DFT results

r²SCAN predicts that strontium tin oxide (SrSnO3) in C2/m, No. 12 has a ratio of bulk to shear moduli (K/G) of 2.96, a compressional wave velocity of 5.41 km s⁻¹, a shear wave velocity of 2.61 km s⁻¹, an average sound velocity of 2.93 km s⁻¹, a θD of 355 K and a minimum phonon thermal conductivity of 0.98 W/m·K.

r²SCAN predicts that LaRhCuAl5 in Imm2, No. 44 (remark: metallic, and in good metals electrons carry most of the heat) has a ratio of bulk to shear moduli (K/G) of 1.70, a compressional wave velocity of 5.89 km s⁻¹, a shear wave velocity of 3.38 km s⁻¹, an average sound velocity of 3.76 km s⁻¹, a θD of 428 K and a minimum phonon thermal conductivity of 1.0 W/m·K.